BaCe2ZnS5 [I4/mcm, tetragonal] by r²SCAN => spontaneous magnetization 0.11 T
Tl4MnIn3S8 [R-3m, rhombohedral] by r²SCAN => spontaneous magnetization 0.13 T, spin polarization at the Fermi level 80 %
Ce2Br5F2 [Cmmm, orthorhombic] by r²SCAN+U => spontaneous magnetization 0.039 T, spin polarization at the Fermi level 95 %
CeHO [P4/nmm, tetragonal] by r²SCAN => spontaneous magnetization 0.26 T, spin polarization at the Fermi level 99 %
AlNpF6 [Fm-3m, cubic] by r²SCAN+U => spontaneous magnetization 0.33 T
La2MnNi9 [Cmmm, orthorhombic] by r²SCAN => spontaneous magnetization 0.44 T, spin polarization at the Fermi level -51 %
VW2Se2S4 [P3m1, trigonal] by r²SCAN+rVV10 => spontaneous magnetization 0.067 T
Na2MnPuSe4 [P2/m] by r²SCAN => spontaneous magnetization 0.54 T, spin polarization at the Fermi level 100 %